First-principles data

DFT (r2SCAN) run on RbMgF3 (space group P63/mmc) finished: unit-cell volume (20 atoms) = 285.6 Å³
r²SCAN+rVV10 run on monoclinic Zn₂Sn₂Sb₃As (space group C2, #5) finished: unit-cell volume = 471.0 Å³, number of formula units Z = 2
RPBE run on cubic WC (space group Fm3̄m, #225) finished: unit-cell volume (8 atoms) = 84.83 Å³
DFT (r2SCAN) run on orthorhombic Y₃Os₈B₆ (space group Fmmm, #69) finished: unit-cell volume (Z = 4) = 922.1 Å³
r²SCAN+U run on monoclinic Na₂AcPuO₆ (space group P2₁/c, #14) finished: unit-cell volume = 298.0 Å³, number of formula units Z = 2
DFT (PBEsol) run on L12 LaPb₃ finished: unit-cell volume = 115.8 Å³, number of formula units Z = 1
DFT (PBEsol) run on orthorhombic Sr₂ZrTiO₆ (space group Pmm2, #25) finished: unit-cell volume = 129.4 Å³, number of formula units Z = 1
DFT (r2SCAN) run on orthorhombic LaTeO (space group Cmce, #64) finished: unit-cell volume (24 atoms) = 569.8 Å³
DFT (r2SCAN) run on cubic BaZrO3 (space group Pm-3m) finished: unit-cell volume = 74.41 Å³, number of atoms in the cell = 5, volume per atom = 14.88 Å³
r²SCAN+rVV10 run on orthorhombic CoBiSe (space group Pmn2₁, #31) finished: unit-cell volume (6 atoms) = 117.3 Å³
PET-OMat-S (machine-learned potential) run on hexagonal ZrWN₂ (space group P6̄, #174) finished: unit-cell volume = 142.7 Å³, number of atoms in the cell = 12, volume per atom = 11.89 Å³
SevenNet-0 (machine-learned potential) run on 2H-CuAlO2 (space group P63/mmc) finished: unit-cell volume = 81.82 Å³, number of formula units Z = 2, volume per atom = 10.23 Å³
DFT (r2SCAN) run on tetragonal NaLaS₄ (space group P4/nbm, #125) finished: unit-cell volume (Z = 2) = 272.0 Å³, volume per atom = 22.67 Å³
DFT (r2SCAN) run on tetragonal Be₂GeSiN₄ (space group I4̄, #82) finished: unit-cell volume (16 atoms) = 140.5 Å³
DFT (PBEsol) run on monoclinic TlAu₃Se₂ (space group C2/m, #12) finished: unit-cell volume (24 atoms) = 635.3 Å³, volume per atom = 26.47 Å³
r²SCAN+rVV10 run on Na2CePuSe4 (space group P2/m) finished: unit-cell volume (8 atoms) = 215.1 Å³
r²SCAN+rVV10 run on triclinic AgBi₂Cl₈ (space group P1̄, #2) finished: unit-cell volume (Z = 1) = 330.2 Å³
MACE-MPA-0 (machine-learned potential) run on Ir7Ag (space group Fm-3m) finished: unit-cell volume = 466.5 Å³, number of formula units Z = 4
SOGGA11 run on rhombohedral CaZnPH (space group R3̄m, #166) finished: unit-cell volume (hexagonal axes) = 421.0 Å³, number of formula units Z = 6
SevenNet-0 (machine-learned potential) run on monoclinic Au₂In₅ (space group C2/m, #12) finished: unit-cell volume = 346.1 Å³, number of formula units Z = 2
PET-MAD-S 1.6 (machine-learned potential) run on trigonal Nb₄CS₃ (space group P3m1, #156) finished: unit-cell volume (16 atoms) = 236.8 Å³
DFT (r2SCAN) run on cubic MgSeO₄·3H₂O (space group P2₁3, #198) finished: unit-cell volume = 568.2 Å³, number of formula units Z = 4
r²SCAN+rVV10 run on cubic antiperovskite Ca₃SbN finished: unit-cell volume = 112.6 Å³, number of atoms in the cell = 5
DFT (r2SCAN) run on monoclinic Fe₃PdP₄ (space group Pm, #6) finished: unit-cell volume (Z = 1) = 96.96 Å³